WTaC2 (space group P-3m1) by r2SCAN => cell volume (Z = 3) 128.9 Å³
V2BO4 (space group F-43m, cubic) by PBE => cell volume 464.8 Å³, number of atoms in the cell 56
calcium fluorotitanate (CaTiF6) (space group C2/m, monoclinic) by HSE06 => unit cell volume 281.2 Å³, number of atoms in the cell 16
MoMnCrO6 (space group P312, trigonal) by r2SCAN (remark: not the ground state) => unit-cell volume (Z = 1) 89.48 Å³
dihydrogen monoxide (H2O) (space group Cmc2_1, orthorhombic) by LDA => volume of the unit cell 201.2 Å³, number of formula units Z 8, volume per atom 8.383 Å³
CTi2O6 (space group C222, orthorhombic) by PBE => cell volume 277.5 Å³, number of formula units Z 2
CaZnSn (space group F-43m, cubic) by PBEsol => unit cell volume 287.2 Å³, number of atoms in the cell 12, volume per atom 23.93 Å³
zinc-blende SiGe (space group F-43m) by PET-OMAD-S (machine-learned potential) => unit cell volume (8 atoms) 169.6 Å³
TaCo (space group R-3m) by EAM (force field) (remark: doubtful: it relaxed to a cell whose proportions differ from the given one's by over 8%) => volume of the conventional unit cell (hexagonal axes, Z = 3) 83.84 Å³
Ge2Si (space group I-4m2, tetragonal) by MACE-MPA-0 (machine-learned potential) => unit cell volume (12 atoms) 266.3 Å³
Sc6NiPd2Zn3 (space group Cmmm, orthorhombic) by HSEsol => conventional cell volume (Z = 2) 419.9 Å³
CsUAuS3 (space group Cmcm, orthorhombic) by r2SCAN (remark: doubtful: the cell isn't fully relaxed) => unit cell volume 665.0 Å³, number of formula units Z 4
Ga4AlP3Sb2 (space group Cm, monoclinic) by PBE => conventional cell volume 482.4 Å³, number of formula units Z 2
gold (Au) by r2SCAN => unit cell volume 70.16 Å³, number of atoms in the cell 4, volume per atom 17.54 Å³
TbRh2Si2 (space group I4/mmm, tetragonal) by r2SCAN => unit cell volume 162.7 Å³, number of atoms in the cell 10
SbIn3Se6 (space group P2_1/m, monoclinic) by r2SCAN => unit cell volume (Z = 2) 558.4 Å³